{"formula": "NdCr2Si2", "sg": "I4/mmm", "xc": "r2SCAN", "interband ε2 (3 eV)": 17, "interband ε2 (5 eV)": 7.8}
{"formula": "MgAu7Al2", "sg": "I4/mmm", "xc": "r2SCAN", "interband ε2 (0.5 eV)": 47, "interband ε2 (0.75 eV)": 50, "interband ε2 (1 eV)": 67, "interband ε2 (1.25 eV)": 40, "interband ε2 (1.5 eV)": 23, "interband ε2 (2 eV)": 11}
{"formula": "cubic intermetallic Y4RhIn", "sg": "#216", "xc": "r2SCAN", "interband ε2 (3 eV)": 11, "interband ε2 (5 eV)": 6.6}
{"formula": "orthorhombic CaLa2Se3 (calcium lanthanum selenide)", "sg": "#71", "xc": "r2SCAN+rVV10", "interband ε2 (0.5 eV)": 16, "interband ε2 (0.75 eV)": 15, "interband ε2 (1 eV)": 4.0, "interband ε2 (1.25 eV)": 2.0, "interband ε2 (1.5 eV)": 1.6, "interband ε2 (2 eV)": 2.8}